DFT results

Compound & Symmetry & Method & Result \\
\hline
MgScTe2 & No. 51 & r²SCAN & unit cell volume 209.7 Å³; number of atoms in the cell 8 \\
LaTiNO$_2$ & I2$_1$2$_1$2$_1$ & MACE-MPA-0 (machine-learned potential) & unit cell volume 250.6 Å³; number of atoms in the cell 20 \\
Hf$_3$Sn & P6$_3$/mmc & optB88-vdW & unit cell volume (8 atoms) 172.2 Å³ \\
ordered MgSe$_{0.4}$Te$_{0.6}$ & I-4m2 & PBEsol & volume of the conventional unit cell 605.5 Å³; number of atoms in the cell 20 \\
Sn$_4$W$_4$O$_{17}$ & P1 & r2SCAN+U & unit cell volume (Z = 1) 336.5 Å³; volume per atom 13.46 Å³ \\
orthorhombic NiGe & Pnma & PBE & unit cell volume 109.6 Å³; number of atoms in the cell 8 \\
TcRhGeAs & P2$_1$/m & r²SCAN & conventional cell volume 121.8 Å³; number of atoms in the cell 8 \\
SiSeS & P2$_1$/c & vdW-DF3-opt2 & unit cell volume (Z = 4) 294.1 Å³ \\